Computed values

We ran r2SCAN+rVV10 on FrLa2CuS4 (Cmcm) and found that its per-atom electron population of the occupied La(5d) states is 1.8, its per-atom electron population of the occupied La(4f) states is 0.2, its mean energy of the filled lanthanum 4f states measured from the valence band edge is -1.77 eV, its per-atom electron population of the occupied Cu(3d) states is 9.7, its mean energy of the filled copper 3d states measured from the valence band edge is -1.58 eV and its per-atom electron population of the occupied S(3p) states is 4.9.

We ran DFT (r2SCAN) on V12Ge3As (Pmmm) and found that its per-atom electron population of the occupied As(4s) states is 1.5, its arsenic 4s band centre (filled states only, Fermi level at zero) is -12.51 eV, its per-atom electron population of the occupied As(4p) states is 3.8 and its arsenic 4p band centre (filled states only, Fermi level at zero) is -4.80 eV.

We ran r2SCAN+rVV10 on C14H10N2O6V (P-1) and found that its per-atom electron population of the occupied C(2p) states is 2.5, its mean energy of the filled carbon 2p states measured from the valence band edge is -5.72 eV, its per-atom electron population of the occupied O(2p) states is 4.7 and its mean energy of the filled oxygen 2p states measured from the valence band edge is -4.56 eV.

We ran r2SCAN+U on MnSn2SbO8 (Cmmm) and found that its per-atom electron population of the occupied Mn(3d) states is 4.8, its mean energy of the filled manganese 3d states measured from the valence band edge is -3.87 eV, its per-atom electron population of the occupied Sn(5s) states is 0.6, its mean energy of the filled tin 5s states measured from the valence band edge is -7.66 eV, its per-atom electron population of the occupied Sn(5p) states is 0.9 and its mean energy of the filled tin 5p states measured from the valence band edge is -5.07 eV.

When the barium lanthanum boride Ba3LaB24 (P4/mmm) is calculated with DFT (r2SCAN), the per-atom electron population of the occupied B(2p) states is 2.5 and the boron 2p band centre (filled states only, Fermi level at zero) is -4.87 eV.

When intermetallic Co3Pd2Ga8 (Cmmm) is calculated with DFT (r2SCAN), the per-atom electron population of the occupied Co(3d) states is 8.0, the cobalt 3d band centre (filled states only, Fermi level at zero) is -1.64 eV, the per-atom electron population of the occupied Pd(4d) states is 9.2, the palladium 4d band centre (filled states only, Fermi level at zero) is -4.01 eV, the per-atom electron population of the occupied Ga(4s) states is 1.1 and the gallium 4s band centre (filled states only, Fermi level at zero) is -7.04 eV.

When EuHgSn (P63mc) is calculated with DFT (r2SCAN), the per-atom electron population of the occupied Sn(5s) states is 1.4, the tin 5s band centre (filled states only, Fermi level at zero) is -7.69 eV, the per-atom electron population of the occupied Sn(5p) states is 3.2 and the tin 5p band centre (filled states only, Fermi level at zero) is -2.44 eV.

When Sr2PdPt4Sn3 (P-4m2) is calculated with DFT (r2SCAN), the per-atom electron population of the occupied Pd(4d) states is 9.4, the palladium 4d band centre (filled states only, Fermi level at zero) is -2.40 eV, the per-atom electron population of the occupied Pt(5d) states is 9.2, the platinum 5d band centre (filled states only, Fermi level at zero) is -3.28 eV, the per-atom electron population of the occupied Sn(5s) states is 1.5 and the tin 5s band centre (filled states only, Fermi level at zero) is -7.86 eV.